Within r2SCAN meta-GGA, tetragonal Sc2MgAl9 (P4/mmm, No. 123) is found to have a Sc 3d contribution to N(E_F) in states per eV per Sc atom of 0.60 and an Al 3p contribution to N(E_F) in states per eV per Al atom of 0.24.